DFT results

Q: What does DFT (r2SCAN) give for CaF6MgSn (P312)?
A: The largest electronic linear electro-optic coefficient r^el is 0.36 pm/V.